formula, symmetry, system, method, remark, energy of formation [eV/atom], measured
Ca2Ga1.286Al0.714O5, "Ima2, orthorhombic", random-alloy phase, r2SCAN, -, -2.87, -
C14H18BrNOS, "P21, monoclinic", -, r²SCAN+rVV10, -, -0.12, -
Al4NbC5, "I4/m, tetragonal", -, r²SCAN+SOC, doubtful: it includes the strain energy of another functional's geometry, 0.20, -
Ca5Mg, "P4/mmm, tetragonal", -, r2SCAN, -, -0.02, -
CaMn2Si2N, "I4/mmm, tetragonal", -, MS2, not the ground state; doubtful: it includes the strain energy of another functional's geometry, -0.45, -
diphosphorus triselenide, "P21/c, monoclinic", -, r²SCAN+rVV10, -, -0.07, -
Y4SiSeS2, "P2/m, monoclinic", -, LAK, doubtful: it includes the strain energy of another functional's geometry, -1.84, -
Pt2RhSb, "Cmmm, orthorhombic", -, r2SCAN, -, -0.20, -
realgar (tetraarsenic tetrasulfide), "P21/c, monoclinic", -, r²SCAN+rVV10, -, -0.14, "formation enthalpy = -30.9 kJ/mol for AsS (realgar, 298.15 K)"
Th3Sb4, I-43d, -, r2SCAN, -, -1.11, -
La4Se3S3, "Pmc21, orthorhombic", -, rev-vdW-DF2, doubtful: it includes the strain energy of another functional's geometry, -2.23, -
SrRuGe3, "I4mm, tetragonal", -, LAK, -, -0.35, -
Ti2Au2C, "R-3m, rhombohedral", -, r2SCAN, -, -0.62, -
NaScSe2, R-3m, -, HSE06, -, -1.79, -
Cd4SSe2Te, "I-42m, tetragonal", -, PET-OMat-S (machine-learned potential), -, -0.58, -
YSc3, "P-6m2, hexagonal", -, r2SCAN, -, 0.04, -
Ca2CuO2Br2, "I4/mmm, tetragonal", -, r²SCAN+U+rVV10, -, -2.21, -
BaSrNBr, R3m, -, HSE06, -, -1.36, -
CaCu2O4, I41/a, -, r2SCAN, -, -1.50, -
Sr2IrVO6, I4/m, -, r²SCAN+U, -, -2.44, -
full-Heusler Ni2ZrSn, -, -, "HSE06, corrected for spin-orbit coupling", -, -0.59, -
KAlSiS4, I-4, -, r²SCAN+rVV10, -, -1.14, -
CsFeO2, Ima2, -, r²SCAN+U, -, -1.77, -
K2Al2P2S, "C2/m, monoclinic", -, r2SCAN, -, -0.98, -